formula; symmetry; theory; absorption of a small sphere in water (400 to 700 nm) [μm²/μm³]; absorption of a small sphere in water (700 to 1350 nm) [μm²/μm³]
orthorhombic barium tritelluride; No. 25; r2SCAN+rVV10; 15; 9.1
tetragonal Sc2MgZn2; No. 127; r²SCAN; 28; 6.5
ScPtSi; P-6m2; r²SCAN; 14; 6.4
orthorhombic Cu3Zn2; No. 43; r²SCAN; 17; 3.3
tetragonal Zr3AuZn2; No. 123; r²SCAN; 17; 5.1
cubic ScZrCoZn; No. 216; r²SCAN; 15; 6.5
BaIrAl9; P63/mmc; r²SCAN; 11; 3.6
tetragonal LaFe2Si2; No. 139; r²SCAN; 15; 5.7
rhombohedral Ca2Au3Sn2; No. 166; r²SCAN; 19; 5.2
Ti4Rh15Sn; P4/mmm; r²SCAN; 7.4; 2.9
hexagonal PtInGa; No. 189; r²SCAN; 19; 2.5
Ti6FeS2; P-62m; r²SCAN; 13; 3.8